Te2SO7 (space group Pmn21)
functional: r2SCAN+rVV10
ionisation energy of the monolayer: 8.56 eV
E_vac − E_CBM (monolayer): 4.53 eV
layer thickness z_max − z_min from atomic coordinates: 8.85 angstrom
repeat distance per layer in the bulk: 6.96 angstrom
shortest interatomic distance between layers: 2.84 angstrom